First-principles data

| compound | symmetry | method | energy above hull [meV/atom] | cohesive energy [eV/atom] | states at Fermi level [per eV per atom] | unenhanced Sommerfeld coefficient [mJ/(mol K²)] | density [g/cm³] |
|---|---|---|---|---|---|---|---|
| Al4 Ga1 Zn2 | R-3m | DFT (r2SCAN) | 50 | 2.83 | 0.32 | 5.32 | 4.66 |